Ca2Cu2AsSb (space group Pmma)
functional: DFT (PBEsol)
unit-cell volume: 251.2 Å³
number of formula units Z: 2
volume per atom: 20.93 Å³

ScTa8 (space group I4/mmm)
functional: DFT (PBEsol)
unit-cell volume (Z = 2): 325.6 Å³

strontium tin oxide (space group Cmcm)
functional: DFT (r2SCAN)
unit-cell volume (20 atoms): 264.7 Å³
volume per atom: 13.24 Å³

Zr3Rh2PdAl3 (space group P-62m)
functional: DFT-LDA
unit-cell volume (Z = 1): 149.9 Å³

Ba2CaHf2ZrO9 (space group Amm2)
functional: DFT (PBE)
unit-cell volume: 439.6 Å³
number of formula units Z: 2
volume per atom: 14.65 Å³

TaTi2W3 (space group Amm2)
functional: DFT (PBEsol)
unit-cell volume (12 atoms): 192.1 Å³

Nb2CSi (space group Pmmn)
functional: PET-MAD-S 1.6 (machine-learned potential)
unit-cell volume (Z = 2): 112.0 Å³

FeCoNi (space group Imm2)
functional: DFT (PBE)
unit-cell volume: 67.02 Å³
number of atoms in the cell: 6
volume per atom: 11.17 Å³

TaGeSi (space group P4/nmm)
functional: DFT (PBEsol)
unit-cell volume (Z = 2): 90.84 Å³

Mg2SiTe2Se2 (space group Fmm2)
functional: SevenNet-0 (machine-learned potential)
remark: doubtful: it relaxed to a cell whose proportions differ from the given one's by over 8%
unit-cell volume: 845.1 Å³
number of atoms in the cell: 28

vanadium(IV) sulfide (space group P4_2/mnm)
functional: DFT (r2SCAN)
unit-cell volume (Z = 2): 104.1 Å³
volume per atom: 17.35 Å³

wurtzite-stannite CZGeS
functional: DFT (r2SCAN)
unit-cell volume (Z = 2): 296.6 Å³

TaTiAl2 (space group I4/mmm)
functional: DFT (PBE)
unit-cell volume (8 atoms): 131.3 Å³
volume per atom: 16.41 Å³

PdNiIn3 (space group P3m1)
functional: PET-OMat-S (machine-learned potential)
unit-cell volume: 97.47 Å³
number of atoms in the cell: 5

Zr2PON (space group P63mc)
functional: r2SCAN+rVV10
unit-cell volume: 143.9 Å³
number of formula units Z: 2

ScAlN2 (space group P3m1)
functional: DFT (PBE)
unit-cell volume (4 atoms): 50.24 Å³

ZrPt2S2Se4 (space group Cm)
functional: PET-OMat-S+D3(BJ) (machine-learned potential)
unit-cell volume (18 atoms): 374.8 Å³

Cd3Se2Te (space group P-3m1)
functional: rev-vdW-DF2
unit-cell volume (Z = 1): 148.7 Å³

FeCo3Si8 (space group Pm-3m)
functional: DFT (r2SCAN)
unit-cell volume: 150.8 Å³
number of formula units Z: 1

Ba2NdFeO5 (space group P2_1/c)
functional: r2SCAN+U
unit-cell volume: 625.3 Å³
number of atoms in the cell: 36

HfRuTaO7 (space group P21/c)
functional: r2SCAN+rVV10
unit-cell volume (Z = 8): 905.6 Å³

ZrCo5 (space group P6/mmm)
functional: DFT (r2SCAN)
unit-cell volume (6 atoms): 77.40 Å³
volume per atom: 12.90 Å³

barium disulfate (space group P-1)
functional: hybrid DFT (HSE06)
unit-cell volume (Z = 2): 342.8 Å³
volume per atom: 17.14 Å³

HfTaTi2Se8 (space group Cm)
functional: rVV10
unit-cell volume (24 atoms): 563.2 Å³
volume per atom: 23.47 Å³

inverse perovskite La3InN
functional: DFT (PBE)
unit-cell volume (5 atoms): 135.9 Å³

SnSiTe3 (space group P2_1/c)
functional: DFT (r2SCAN)
unit-cell volume (Z = 4): 743.2 Å³
volume per atom: 37.16 Å³

InGa3Se3S (space group P3m1)
functional: PBE+D3(BJ)
unit-cell volume: 197.9 Å³
number of formula units Z: 1

ZrPd2Si2 (space group I4/mmm)
functional: DFT (PBEsol)
unit-cell volume: 155.5 Å³
number of atoms in the cell: 10

A15 Mo3Sn (space group Pm-3n)
functional: hybrid DFT (HSE06)
unit-cell volume: 130.1 Å³
number of atoms in the cell: 8

Ba2SrTi3O9 (space group P6_3/mmc)
functional: DFT (r2SCAN)
unit-cell volume (30 atoms): 388.2 Å³
volume per atom: 12.94 Å³

Hf3Ti2B8Sb (space group P-6m2)
functional: DFT (r2SCAN)
unit-cell volume: 152.2 Å³
number of atoms in the cell: 14

Cd8Mg2SeSTe8 (space group P1)
functional: PET-OMat-S (machine-learned potential)
unit-cell volume: 680.5 Å³
number of atoms in the cell: 20